DFT results

NaBa2O [Cmme, orthorhombic]
functional: r2SCAN+rVV10
rigidity modulus: 5.3 GPa
Young's modulus: 13.7 GPa
negative ratio of transverse to axial strain: 0.29
mass density: 2.93 g/cc
hydrostatic bulk modulus: 10.3 GPa
A^U: 1.8

talc (Mg3Si4O10(OH)2) [P-1, triclinic]
functional: r2SCAN meta-GGA
r2SCAN gap without SOC: 6.17 eV

chalcopyrite MgGeP2
functional: AMSET without the carriers' screening of phonons (r2SCAN's bands fitted to HSE06's, with spin-orbit coupling)
p-type carrier mobility at 600 K computed with AMSET: 51 cm²/(V s)
maximum p-type power factor at 600 K from AMSET: 20.7 μW/(cm K²)
S (AMSET, p = 10¹⁹ cm⁻³, T = 600 K): 364 uV/K
figure of merit zT at 600 K and optimal hole doping, using an assumed value of κl: 0.63
hole mobility μh at 600 K along the second-highest-mobility axis (AMSET): 45 cm²/(V s)
intrinsic hole–polar-phonon scattering rate at 600 K: 52.6 per ps

Zr3Mn7Fe2 [R-3m, rhombohedral]
functional: r2SCAN meta-GGA
magnetic moment: 0.80 μB/atom